Computed values

| crystal | symmetry | theory | volume of the conventional unit cell (Z = 3) [Å³] |
|---|---|---|---|
| Ge1 Tc1 Ti1 | P-62m, #189 | r²SCAN | 134.2 |